Computed values

tetragonal BaSr2F6 (I4/mmm), point defect Sm(Sr) | r2SCAN with HSE06 band edges | emission width at 300 K (hole capture at charge 0): 0.70 eV
rhombohedral Y6TeO12 (R-3), point defect Cl(O), at (0.04, 0.18, 0.89), Wyckoff 18f | r2SCAN with HSE06 band edges | emission width at 300 K (hole capture at charge -1): 0.66 eV